Simulation summary

monoclinic In8 Sn2 Zn1 (space group C2/m) by r2SCAN => V/N 26 Å³ per atom
monoclinic Al4 As1 Ga2 Sb5 (space group Cm) by r2SCAN => V/N 28 Å³ per atom
orthorhombic B4 Ta3 V1 (space group Pmm2) by PBEsol => V/N 11 Å³ per atom
triclinic Ag3 Bi1 Te4 (space group P-1) by r2SCANh => V/N 28 Å³ per atom
orthorhombic ordered In0.8Al0.2P (space group Imm2) by r2SCAN => V/N 25 Å³ per atom
monoclinic ordered Cs0.5Rb0.5AgS3 (space group C2) by LDA => V/N 25 Å³ per atom
rhombohedral As1 S3 Y4 (space group R-3m) by r2SCAN => V/N 22 Å³ per atom
Cu4Co4Pt2MnNi (space group I4/mmm) by HSE06 => V/N 13 Å³ per atom
Cs2TaOBr5 (space group I4mm), at 4.5 GPa by r2SCAN => V/N 28 Å³ per atom
monoclinic Bi1 S3 Sc1 Se2 Sn2 (space group Cm) by PET-OMat-S (machine-learned potential) => V/N 27 Å³ per atom
CoIn2Se4 (space group I-4) by r2SCAN+rVV10 => V/N 26 Å³ per atom
rhombohedral Li2 S2 Sc1 Se2 Y1 (space group R-3m) by r2SCAN => V/N 21 Å³ per atom
orthorhombic La1 Pt4 Si1 (space group Cmmm) by PBEsol => V/N 18 Å³ per atom
orthorhombic F8 Mg1 Na2 Rh1 (space group Cmmm) by r2SCAN => V/N 13 Å³ per atom
rhombohedral Ca1 In2 N2 (space group R-3m) by r2SCAN => V/N 16 Å³ per atom
tetragonal Ga4 Zn5 (space group I4/mmm) by r2SCAN => V/N 16 Å³ per atom